| formula | space group | system | method | remark | result |
|---|---|---|---|---|---|
| Sc2CoNiGa10 intermetallic | P4/mmm | - | r2SCAN | - | n(Sc 3d) per atom summed over filled states 2.1; mean energy of the filled scandium 3d states measured from the Fermi level -2.56 eV; n(Co 3d) per atom summed over filled states 8.0; mean energy of the filled cobalt 3d states measured from the Fermi level -1.95 eV; n(Ni 3d) per atom summed over filled states 8.9; mean energy of the filled nickel 3d states measured from the Fermi level -2.79 eV |
| lanthanum hafnium niobium oxide LaHfNbO6 | P-31c | - | LDA | - | theoretical Eg (direct) 3.814 eV |
| ordered Hf0.5Zr0.5O2 | Pc | tantalum-aluminum pair (TaHf–AlZr), an ordered alloy | r2SCAN | the host may rearrange around Al_Zr–Ta_Hf(+2); the host may rearrange around Al_Zr(+1) | binding energy (energy cost of separating the pair) for Al_Zr^{+1} + Ta_Hf^{+1} -> (Al_Zr–Ta_Hf)^{+2} 0.15 eV |
| Sn(100)/HfN(110) (rock salt type) | - | - | r2SCAN+rVV10 | - | interfacial work of separation 2.23 J/m²; min(W_sep, 2γ_metal) 1.19 J/m²; equilibrium contact angle 0 deg; interfacial distance 2.45 Å |
| calcium titanium nitride Ca5Ti2N6 | C2/c | (110) face | r2SCAN | - | surface energy 1.23 J/m² |
| zinc manganese oxide ZnMn3O7 | R-3 | - | r2SCAN | - | shear modulus 51 GPa; Young's modulus 134 GPa |
| Nd2Zr2O7 | Fd-3m | - | r2SCAN | - | density of states effective mass for electrons 0.82 mₑ; effective conduction band density of states (300 K) 1.8e+19 cm^-3; energy offset of the second conduction band from the first 0.98 eV; hole effective mass 1.7 mₑ; valence-band density-of-states effective mass 6.4 mₑ; valence band effective density of states Nv at 300 K 4.1e+20 cm^-3 |
| Ba2CaMgCd2P2As2 | Cm | - | PBEsol | - | theoretical band-gap energy 0.73 eV |
| YZn(110) (Pm-3m)/ScNiSb(110) (F-43m) | - | - | r2SCAN+rVV10 | - | minimum distance across the interface d_min 2.48 Å; interfacial dipole -0.183 eV |
| ZnBeAlPN4 | I-4 | - | r2SCAN | - | ΔHf -1.05 eV/atom |
| AgSiBO4 | I-4 | - | r2SCAN | - | Ag phonon band center 98 cm⁻¹; Si phonon band center 590 cm⁻¹; B phonon band center 801 cm⁻¹; O phonon band center 541 cm⁻¹ |
| cesium neptunium selenide Cs3NpSe4 | Cmmm | - | r2SCAN+rVV10 | - | mean Bader charge on cesium atoms 0.77 e; mean Bader charge on neptunium atoms 1.90 e; mean Bader charge on selenium atoms -1.06 e |